Simulation summary

Calculations on MgZnO2 (Pmc2_1, orthorhombic) with HSE06 hybrid DFT yield a volume of the conventional unit cell of 94.96 Å³ and a number of formula units Z of 2.

With r2SCAN meta-GGA, we obtain for potassium yttrium tetrafluoride (Cmcm, orthorhombic) a unit-cell volume (Z = 4) of 473.5 Å³.

With DFT (PBEsol), we obtain for Sr2STe (R-3m, rhombohedral) a cell volume V (hexagonal axes) of 372.3 Å³, a number of formula units Z of 3 and a volume per atom of 31.03 Å³.

With DFT (PBEsol), we obtain for BaLi2GeS4 (I-42m) a unit cell volume of 348.8 Å³ and a number of atoms in the cell of 16.